DFT results

r2SCAN+U gives Ag2 Cr1 O2 in #164 a reflectance dip wavelength of 460 nm and a reflectance at the dip of 16 %.